First-principles data

We ran r2SCAN+rVV10 on tetragonal ordered Mg<sub>0.5</sub>Hg<sub>0.5</sub>Te (space group No. 122) and found that its volume of the conventional unit cell is 544.3 Å³ and its number of atoms in the cell is 16. When monoclinic CSi<sub>7</sub> (space group No. 6) is calculated with DFT (PBEsol), the volume of the conventional unit cell (8 atoms) is 137.2 Å³. We ran r2SCAN meta-GGA on hexagonal GeHfIr (space group No. 189) and found that its volume of the conventional unit cell is 152.7 Å³ and its number of atoms in the cell is 9. We ran r2SCAN+rVV10 on triclinic C<sub>20</sub>H<sub>26</sub>N<sub>4</sub>NiO<sub>8</sub> (space group No. 2) and found that its volume of the conventional unit cell (59 atoms) is 516.8 Å³. When orthorhombic CaNaO<sub>4</sub>V (space group No. 63) is calculated with r2SCAN meta-GGA, the volume of the conventional unit cell (28 atoms) is 387.5 Å³. When cubic nickel monosilicide (space group No. 216) is calculated with BLYP, the volume of the conventional unit cell (8 atoms) is 143.6 Å³. When cubic Ba<sub>2</sub>MnO<sub>6</sub>Sn (space group No. 225) is calculated with DFT (PBEsol) (remark: not the ground state), the volume of the conventional unit cell is 509.5 Å³, the number of formula units Z is 4 and the volume per atom is 12.74 Å³. We ran r2SCAN meta-GGA on trigonal Mg<sub>3</sub>Rh<sub>2</sub> (space group No. 164) and found that its volume of the conventional unit cell (Z = 1) is 88.68 Å³ and its volume per atom is 17.74 Å³. When Pd6CuAu (space group P2/m) is calculated with PET-OMat-S (machine-learned potential), the volume of the conventional unit cell (Z = 1) is 122.2 Å³. When tetragonal Co<sub>2</sub>TiW (space group No. 123) is calculated with DFT (PBEsol), the volume of the conventional unit cell (4 atoms) is 50.38 Å³. When InGaS2Se (space group Cm) is calculated with MACE-MPA-0 (machine-learned potential), the volume of the conventional unit cell (Z = 2) is 265.5 Å³ and the volume per atom is 26.55 Å³. When orthorhombic NaSSeY (space group No. 65) is calculated with HSE06 hybrid DFT, the volume of the conventional unit cell (Z = 4) is 382.9 Å³. We ran CHGNet 0.3.0 (machine-learned potential) on ZrO2 (space group P42/nmc) and found that its volume of the conventional unit cell (Z = 2) is 70.37 Å³. When monoclinic Cd<sub>2</sub>Hg<sub>2</sub>SeTe<sub>3</sub> (space group No. 8) is calculated with RPBE, the volume of the conventional unit cell is 585.5 Å³ and the number of atoms in the cell is 16. We ran r2SCAN meta-GGA on YMn2B6 (space group Immm) and found that its volume of the conventional unit cell (18 atoms) is 164.2 Å³. When monoclinic PbS<sub>2</sub>Sn (space group No. 6) is calculated with vdW-DF3-opt2, the volume of the conventional unit cell is 100.2 Å³ and the number of formula units Z is 1.